Simulation summary

[SCAN] orthorhombic caesium lead bromide: calculated min. direct gap = 2.29 eV
[HSE06] Ba5Sb4 (Cmce): calculated min. direct gap = 1.12 eV, calculated band gap with SOC = 0.70 eV, calculated min. direct gap (incl. SOC) = 1.04 eV
[r²SCAN] KCa4Fe2TiSbO11 (P21): calculated min. direct gap = 1.72 eV
[HSE06] Sb2Se3 (C2/m): calculated min. direct gap = 0.95 eV, calculated band gap with SOC = 0.75 eV, calculated min. direct gap (incl. SOC) = 0.87 eV; vs lab value: Sb2Se3 (orthorhombic, Pnma): band gap 1.2 eV; Sb2Se3 (phase not stated): smallest direct gap 1.17 eV (polycrystal, stoichiometric)